DFT results

According to r2SCAN with HSE06's opening, the amorphous SiO2/largely crystalline HfO2 stack with an Sm–Ti oxide layer, 75% Sm and 25% Ti (remark: a learned potential made the glass; 4f levels left out) has a theoretical energy gap of the slab of 4.574 eV.